Computed values

(112̄0) Rb₂Nb₆VCl₁₈ surface (R3̄), top layer half a plane of Cl, then 2 Cl, Cl, Nb, half a plane of Cl and NbCl by r2SCAN+U → surface energy 0.22 J/m2